Simulation summary

Within TASK, Rb₂Cu₂TeSe (space group Amm2) is found to have a mean electron effective mass of 0.43 electron masses. Within r²SCAN, BaTaSbO6 (space group P-31c) is found to have a mean electron effective mass of 0.79 electron masses. AgPtF₅ (space group C2/c) was studied in r²SCAN, where its mean electron effective mass equals 2.80 electron masses. Within r2SCAN+rVV10, Ca₂AuP (space group R3̄m) is found to have a mean electron effective mass of 0.24 electron masses. K2Te4O9 (space group P21/c) was studied in r²SCAN, where its mean electron effective mass equals 1.80 electron masses. Ac6OsO12 (space group R-3) was studied in r²SCAN, where its mean electron effective mass equals 15.00 electron masses. Er(ClO₄)₃ (space group P6₃/m) was studied in r²SCAN, where its mean electron effective mass equals 1.20 electron masses. Rb₃LiTi₇O₁₆ (space group P1) was studied in r²SCAN, where its mean electron effective mass equals 2.60 electron masses.